Formula & Space group & Case & Functional & Best power factor with electrons, as a mean over directions, by a model fitted to full matrix elements [μW/(cm K²)] \\
\hline
Rb2ScInO4 & #10 & carriers: electrons & a model fitted to full electron-phonon transport (PBEsol, on bands fitted to HSE06's) & 2.6 \\
Pb2TeI2 & #166 & carriers: electrons & a model fitted to full electron-phonon transport (PBEsol, on bands fitted to HSE06's, with spin-orbit coupling) & 6.1 \\